Calculated properties

At the r2SCAN level, CdSnO3 (cadmium metastannate) (P2_1/m) (-2.25% strain along the [010] axis, no transverse cell relaxation) shows a mean distance to the closest neighbouring atom of 2.050 Å, a minimum first-shell distance around O of 2.000 Å and a distance from oxygen to the furthest atom in its first coordination sphere of 2.252 Å.
At the PBEsol level, Zr2Pr2O5S2 (I4/mmm) (biaxially strained by +3% in the (001) plane, cell otherwise fixed) shows a mean distance to the closest neighbouring atom of 2.305 Å, a minimum first-shell distance around O of 1.971 Å and a distance from oxygen to the furthest atom in its first coordination sphere of 2.110 Å.
According to r2SCAN, AlRu9 (P-6m2) (biaxially strained by -1.5% in the (11-20) plane, cell otherwise fixed) has a mean distance to the closest neighbouring atom of 2.593 Å, a minimum first-shell distance around Al of 2.567 Å and a distance from aluminum to the furthest atom in its first coordination sphere of 2.724 Å.
At the r2SCAN level, the (11-20) surface of VMo2C2 (R-3m) (5.9 Å film) shows a mean distance to the closest neighbouring atom of 2.009 Å, a slab thickness d between the centres of the outermost atoms of 4.587 Å and a minimum atomic pair distance r_min of 1.954 Å.
At the PBEsol level, Co3Fe (100) (I4/mmm) (5.2 Å slab) shows a mean distance to the closest neighbouring atom of 2.432 Å, a slab thickness d between the centres of the outermost atoms of 3.468 Å and a minimum atomic pair distance r_min of 2.421 Å.
According to PBEsol, the (101) surface of RbCo2Se2 (I4/mmm) (7.4 Å film) has a mean distance to the closest neighbouring atom of 2.472 Å, a slab thickness d between the centres of the outermost atoms of 6.357 Å and a minimum atomic pair distance r_min of 2.180 Å.
According to r2SCAN, InRuNbSc (P4mm) (+1.6% strain along the [100] axis, no transverse cell relaxation) has a mean distance to the closest neighbouring atom of 2.813 Å, a minimum first-shell distance around Nb of 2.692 Å and a distance from niobium to the furthest atom in its first coordination sphere of 2.692 Å.
According to r²SCAN+D3(BJ), PtSrCl6 (R-3m) (keeping the SrPtBr6 lattice) has a mean distance to the closest neighbouring atom of 2.431 Å and a first-shell ⟨d⟩ at the Cl site of 2.346 Å.